Simulation summary

C6H12N2O7Te [P-1] by r2SCAN+rVV10 -> electron effective mass at 15° from the a axis 1.1 m_0, me* at 15° from b 1.6 m_0